Calculated properties

Within at 532 nm, r²SCAN carried to HSE06's gap by Miller's rule, LiHCO2·H2O (space group Amm2) (wavelength: 532) is found to have a maximum phase-matched d_eff at 532 nm of 0.19 pm/V, a phase-matched second-harmonic figure of merit d_eff²/n³ at a fundamental wavelength of 532 nm of 0.011 pm²/V², an orientationally averaged second-order non-linear coefficient d for a 532 nm pump of 0.21 pm/V and a largest nonlinear optical coefficient d at 532 nm with all waves polarised in the same direction of 0.48 pm/V.